DFT results

the cobalt aluminum silicide Co2AlSi2 [#164] was studied in GGA-PBEsol, where its unit-cell volume equals 60.78 Å³, its number of formula units Z equals 1 and its volume per atom equals 12.16 Å³.
Within PET-OMAD-S (machine-learned potential), SrAgI6 [P-1] is found to have a conventional cell volume of 333.8 Å³ and a number of formula units Z of 1.
ordered In0.4Ga0.6As [#5] was studied in GGA-PBE, where its volume of the unit cell (20 atoms) equals 518.6 Å³.
Within r²SCAN, O8Si2Sr2Ti [#100] is found to have a unit cell volume of 355.2 Å³ and a number of atoms in the cell of 26.
Na2UO4 [I4/mmm] was studied in r2SCAN-L, where its unit cell volume equals 219.0 Å³ and its number of formula units Z equals 2.
the magnesium cobalt oxide Mg20CoO21 [#164] was studied in r2SCAN+U, where its volume of the unit cell (Z = 1) equals 391.0 Å³.
the barium platinum tin germanide BaPtSnGe2 [#107] was studied in r²SCAN, where its conventional cell volume (Z = 2) equals 235.1 Å³ and its volume per atom equals 23.51 Å³.
the palladium lead sulfide Pd3Pb2S2 [#166] was studied in GGA-PBEsol, where its cell volume V (hexagonal axes, 21 atoms) equals 422.3 Å³ and its volume per atom equals 20.11 Å³.
Eu2Pd3Ag14 intermetallic [#166] was studied in r²SCAN, where its cell volume V (hexagonal axes, 57 atoms) equals 1097 Å³ and its volume per atom equals 19.24 Å³.
the barium yttrium oxide BaY2O2 [#139] was studied in r²SCAN, where its conventional cell volume (Z = 2) equals 291.6 Å³.
Within r²SCAN, Au4AgSn intermetallic [#65] is found to have a unit-cell volume of 222.9 Å³ and a number of formula units Z of 2.
rhombohedral diantimony tritelluride was studied in r2SCAN+rVV10, where its unit-cell volume (hexagonal axes, Z = 3) equals 494.9 Å³.
TiMoSe4 [P-6m2] was studied in rVV10, where its unit cell volume equals 132.8 Å³ and its number of formula units Z equals 1.
Within r²SCAN, Cu2HgI4 (copper tetraiodomercurate) [#115] is found to have a unit-cell volume (7 atoms) of 238.9 Å³ and a volume per atom of 34.13 Å³.
Within HSE, ZrTi3C4 [Cmmm] is found to have a cell volume V of 171.8 Å³, a number of formula units Z of 2 and a volume per atom of 10.74 Å³.
Within r²SCAN, tiemannite (mercury(II) selenide) is found to have a volume of the unit cell (Z = 4) of 237.5 Å³.
Within r2SCAN+rVV10, rhombohedral dibismuth tritelluride is found to have a cell volume V (hexagonal axes, Z = 3) of 525.8 Å³ and a volume per atom of 35.05 Å³.
La2GeMoO8 [I-4] was studied in MACE-MPA-0 (machine-learned potential), where its cell volume V equals 335.6 Å³ and its number of atoms in the cell equals 24.
Within r²SCAN, LiSH (lithium bisulfide) [#40] is found to have a volume of the conventional unit cell (Z = 4) of 188.8 Å³ and a volume per atom of 15.73 Å³.
Within HSE, BeGe2N4Zn [#7] is found to have a volume of the conventional unit cell (Z = 2) of 163.5 Å³.
Within r²SCAN, YbAgAs [P-62m] is found to have a volume of the unit cell (9 atoms) of 187.8 Å³.
BiCaKO5Sr [#44] was studied in r2SCAN+D4, where its unit-cell volume equals 290.1 Å³ and its number of atoms in the cell equals 18.
Within LDA, Ge2Sc2Te5 [#164] is found to have a cell volume V (9 atoms) of 244.2 Å³.
the silver bismuth tin sulfide AgBiSnS4 [#74] was studied in GGA-PBEsol, where its unit-cell volume (28 atoms) equals 669.9 Å³ and its volume per atom equals 23.93 Å³.
the tin indium selenide SnIn4Se7 [#164] was studied in r2SCAN+rVV10, where its unit cell volume equals 308.0 Å³, its number of atoms in the cell equals 12 and its volume per atom equals 25.67 Å³.
Within GGA-PBEsol, NbW [Cmmm] is found to have a unit cell volume of 65.69 Å³ and a number of atoms in the cell of 4.
Within MACE-MPA-0 (machine-learned potential), the indium silver oxide InAgO [#111] (remark: doubtful: it relaxed to a cell whose proportions differ from the given one's by over 8%) is found to have a cell volume (12 atoms) of 246.9 Å³ and a volume per atom of 20.57 Å³.
CdF2 (cadmium difluoride) [#136] was studied in PET-OMat-S (machine-learned potential), where its cell volume equals 96.90 Å³ and its number of formula units Z equals 2.
Within vdW-DF-C09, Cu2S (dicopper sulfide) [#12] (remark: doubtful: it relaxed to a cell whose proportions differ from the given one's by over 8%) is found to have a unit cell volume (12 atoms) of 167.4 Å³ and a volume per atom of 13.95 Å³.
Within SevenNet-l3i5 (machine-learned potential), the sodium bismuth zirconium oxide NaBiZr2O6 [#25] is found to have a volume of the conventional unit cell (Z = 1) of 148.0 Å³.
Within vdW-DF3-opt2, B3Cd4GdO10 [#8] is found to have a cell volume V (Z = 2) of 434.2 Å³.
the manganese titanium oxide MnTiO4 [#109] was studied in r2SCAN+U, where its conventional cell volume equals 236.9 Å³ and its number of atoms in the cell equals 24.